First-principles data

r2SCAN predicts that Y5Ge4 (yttrium germanide) in Cmce, No. 64 (remark: metallic, and in good metals electrons carry most of the heat) has a Wiedemann–Franz electronic thermal conductivity at 300 K of 6.7 W/m·K, a Pugh ratio (K/G) of 2.62, a longitudinal elastic wave velocity (vl) of 4.50 km/s, a vt of 2.27 km/s, an average sound speed v_avg of 2.54 km/s, a θD of 261 K and a minimal lattice thermal conductivity (k_min) of 0.60 W/m·K.
DD-RSH-CAM predicts that C on O's site in BiO(IO3) in Pca21 (site 4a at 0.15 0.7 0.23) (remark: further charges may be stable) has a (2+/4+) level relative to the valence band maximum of 1.75 eV, a (2+/4+) level's depth below the conduction band minimum of 2.48 eV, a (1-/2+) level relative to the valence band maximum of 2.74 eV, a (1-/2+) level's depth below the conduction band minimum of 1.48 eV, a (2-/1-) level relative to the valence band maximum of 2.76 eV and a (2-/1-) level's depth below the conduction band minimum of 1.47 eV.
r2SCAN predicts that V12Pt3Ga in Pmmm has a V 3d contribution to N(EF) in states per eV per V atom of 1.06, a Pt 5d contribution to N(EF) in states per eV per Pt atom of 0.31, a Ga 4s contribution to N(EF) in states per eV per Ga atom of 0.016 and a Ga 4p contribution to N(EF) in states per eV per Ga atom of 0.14.
HSE06 predicts that C4H3BrN2 in P2_1/c, No. 14 has a theoretical bandgap energy of 4.50 eV.
r²SCAN50 predicts that dibarium silicate in P2_1/m, No. 11 ((100) biaxial strain, ε = -2.4%) has a theoretical smallest valence-to-conduction band gap at the same k-point of 9.325 eV.
r2SCAN predicts that BaSrZnP2 (barium strontium zinc phosphide) in Cmc2_1, No. 36 has a slope of Eg(T) at 300 K from lattice expansion alone of 0.02 meV/K, a thermal-expansion term of the zero-point band-gap renormalisation of 4 meV and a ΔEg(300 K) from thermal expansion (incl. zero-point) of 8 meV.
rVV10 predicts that a 2D sheet of BiInTe3 (bismuth indium telluride) in P2_1/m, No. 11 (1 ML) has a cleavage energy Ecl of 0.25 J m-2.
r²SCAN+U predicts that Sr2DyMoO6 (strontium dysprosium molybdenum oxide) in P2_1/c, No. 14 has a bulk modulus B0 of 146 GPa.